Au$_4$CaCd$_2$ (I4/mmm, No. 139)
functional: r2SCAN
stiffness matrix element C$_{11}$: 140 GPa
stiffness matrix element C$_{12}$: 83.2 GPa
stiffness matrix element C$_{13}$: 65.3 GPa
stiffness matrix element C$_{33}$: 146 GPa
stiffness matrix element C$_{44}$: 17.0 GPa
stiffness matrix element C$_{66}$: 32.3 GPa

MgNi3Si6 (R-3m)
functional: r2SCAN
stiffness matrix element C$_{11}$: 257 GPa
stiffness matrix element C$_{12}$: 105 GPa
stiffness matrix element C$_{13}$: 65.3 GPa
stiffness matrix element C$_{33}$: 212 GPa
stiffness matrix element C$_{44}$: 61.2 GPa
stiffness matrix element C$_{14}$: -14.6 GPa

MoTi$_5$ (P$\bar{1}$, No. 2)
functional: r2SCAN
stiffness matrix element C$_{44}$: 46.6 GPa
stiffness matrix element C$_{55}$: 61.6 GPa
stiffness matrix element C$_{66}$: 51.4 GPa
stiffness matrix element C$_{14}$: 4.7 GPa
stiffness matrix element C$_{15}$: -1.7 GPa
stiffness matrix element C$_{16}$: -5.0 GPa

CsMnSb (P4/nmm, No. 129)
functional: r2SCAN+rVV10
stiffness matrix element C$_{11}$: 52.7 GPa
stiffness matrix element C$_{12}$: 4.4 GPa
stiffness matrix element C$_{13}$: 14.7 GPa
stiffness matrix element C$_{33}$: 30.9 GPa
stiffness matrix element C$_{44}$: 9.8 GPa
stiffness matrix element C$_{66}$: 23.2 GPa